{"compound": "Au4CuIn", "space_group": "C2/m", "method": "r2SCAN", "volume of the unit cell [Å³]": 206.4, "number of formula units Z": 2}
{"compound": "trigonal Pb2H3I", "space_group": "P-3m1", "method": "PBEsol", "volume of the unit cell (Z = 1) [Å³]": 110.6}